{"formula": "Mg2ZnS3", "sg": "Cc", "case": "S vacancy, site 4a at 0.38 0.08 0.13", "xc": "HSE", "(2+/0) CTL above the VBM [eV]": 2.20, "(2+/0) CTL below the CBM [eV]": 1.89, "(0/-) CTL above the VBM [eV]": 3.79, "(0/-) CTL below the CBM [eV]": 0.31, "(-/2-) CTL above the VBM [eV]": 3.98, "(-/2-) CTL below the CBM [eV]": 0.12}
{"formula": "HfSe3(001)/SnO2(100) junction", "xc": "r2SCAN+rVV10", "ideal work of separation (W_sep) [J/m²]": 0.26, "smallest cross-interface atomic separation [angstrom]": 3.13, "interface dipole Δ [eV]": -0.51}